First-principles data

With HSE06 hybrid DFT, we obtain for a N-for-O substitution (N_O) in GaSr₂BaO₄F in I4/mcm, #140 a (0/1-) thermodynamic transition level above the valence band edge of 2.64 eV and a (0/1-) thermodynamic transition level below the conduction band edge of 3.09 eV.